{"formula": "antiperovskite La3AlC", "xc": "r²SCAN", "volume of the conventional unit cell [Å³]": 142.1, "number of atoms in the cell": 5}